In4AlSb3As2 (Imm2) by r2SCAN (remark: doubtful: the gap is so narrow that the bands may be inverted) → harmonic mean of the directional hole effective masses 0.050 mₑ
Sc₂AlN₃ (Cmc2₁) by PBEsol → harmonic mean of the directional hole effective masses 0.407 mₑ, G_VRH 71.04 GPa, aggregate Young's modulus Y (VRH) 187.1 GPa, Poisson's ratio (Voigt–Reuss–Hill average) 0.317, polycrystalline P-wave velocity 8.543 km/s
Bi₃AsS₂Te₄ (R3m) by r2SCAN → harmonic mean of the directional hole effective masses 0.496 mₑ
Li₂InAlSe₄ (I4̄) by PBEsol → harmonic mean of the directional hole effective masses 0.579 mₑ, G_VRH 15.04 GPa, aggregate Young's modulus Y (VRH) 39.62 GPa, elastic stiffness coefficient c11 48.23 GPa, elastic stiffness coefficient c12 25.86 GPa